Task: estimate the r2SCAN+rVV10 result for rhombohedral RbAgSb<sub>2</sub>Te<sub>4</sub> (R-3m).
Answer: conventional cell volume (hexagonal axes) 774.0 Å³ and number of atoms in the cell 24

Q: What does MACE-MPA-0 (machine-learned potential) give for Pb2TiNbO6 (P4/mmm)?
A: The cell volume (Z = 1) is 132.9 Å³ and the volume per atom is 13.29 Å³.

Q: What does rVV10 give for orthorhombic C<sub>2</sub>H<sub>4</sub>S<sub>2</sub> (Pna2<sub>1</sub>)?
A: The unit-cell volume is 431.0 Å³, the number of atoms in the cell is 32 and the volume per atom is 13.47 Å³.

Task: estimate the DFT-LDA result for cubic CdY<sub>3</sub>N (Pm-3m).
Answer: conventional cell volume (Z = 1) 105.2 Å³